Calculated properties

According to r2SCAN+rVV10, CuHgPCl (C2/m) has a conventional cell volume of 329.6 Å³, a number of atoms in the cell of 16 and a volume per atom of 20.60 Å³. At the BEEF-vdW level, Ta3Mo2Rh (P4/mmm) shows a conventional cell volume of 100.5 Å³ and a number of formula units Z of 1.